DFT results

crystal  symmetry  functional  result
AmBa₆Cl₂F₁₂  P6̄, hexagonal  r2SCAN  splitting between the top valence band and the next same-spin band 0.00 eV
AuZnF₆  P2₁/c, monoclinic  r2SCAN  splitting between the top valence band and the next same-spin band 0.01 eV
MnPbTl₂Cl₆  P1̄, triclinic  r2SCAN+U+rVV10  splitting between the top valence band and the next same-spin band 0.20 eV
NbCrBa₂O₆  P6₃/mmc, hexagonal  r2SCAN+U  splitting between the top valence band and the next same-spin band 0.00 eV
Fe₂MnI₈  C2/m, monoclinic  r2SCAN+U+rVV10  splitting between the top valence band and the next same-spin band 0.01 eV
SnCrCsS₄  Pm, monoclinic  r2SCAN+rVV10  splitting between the top valence band and the next same-spin band 0.02 eV
AgMoTeO6  P-31c  r2SCAN  splitting between the top valence band and the next same-spin band 0.00 eV
MoZrPaO₆  P3̄1c, trigonal  r2SCAN+U  splitting between the top valence band and the next same-spin band 0.11 eV
K3CeNp2S6  C2/m  r2SCAN+rVV10  splitting between the top valence band and the next same-spin band 0.25 eV; energy separation between the spin-up and spin-down valence-band maxima 2.32 eV
VFrI₃  P6₃/mmc, hexagonal  r2SCAN+U+rVV10  splitting between the top valence band and the next same-spin band 0.00 eV
Tl3Zn2PdF9  P-3m1  r2SCAN  splitting between the top valence band and the next same-spin band 0.19 eV
CoCd₂PbF₈  P2/m, monoclinic  r2SCAN+U  splitting between the top valence band and the next same-spin band 0.35 eV
Fe3BO6  Pnma  r2SCAN+U  splitting between the top valence band and the next same-spin band 0.23 eV
Ce₂KCl₆  C2/c, monoclinic  r2SCAN+U  splitting between the top valence band and the next same-spin band 0.83 eV
FeNiLa₃S₇  P6₃, hexagonal  r2SCAN  splitting between the top valence band and the next same-spin band 0.01 eV
CoAgF₄  C2/m, monoclinic  r2SCAN+U  splitting between the top valence band and the next same-spin band 0.00 eV
Cu₅LiBr₁₂  C2/m, monoclinic  r2SCAN+rVV10  splitting between the top valence band and the next same-spin band 0.01 eV
Zn₂AgF₆  C2/m, monoclinic  r2SCAN  splitting between the top valence band and the next same-spin band 0.29 eV
NiCu₂F₉  C2, monoclinic  r2SCAN+U  splitting between the top valence band and the next same-spin band 0.00 eV
Mn₂SrCs₃Cl₉  P3̄m1, trigonal  r2SCAN+U+rVV10  splitting between the top valence band and the next same-spin band 0.00 eV
GaCo₂AgF₈  C2/m, monoclinic  r2SCAN+U  splitting between the top valence band and the next same-spin band 0.57 eV
Na₃FeS₃O₁₂  R3̄, rhombohedral  r2SCAN+U  splitting between the top valence band and the next same-spin band 0.00 eV; energy separation between the spin-up and spin-down valence-band maxima 0.10 eV
Cu₃MoO₉S  Pnma, orthorhombic  r2SCAN  splitting between the top valence band and the next same-spin band 0.00 eV
PdCo₂Rb₂S₄  C2/m, monoclinic  r2SCAN  splitting between the top valence band and the next same-spin band 0.17 eV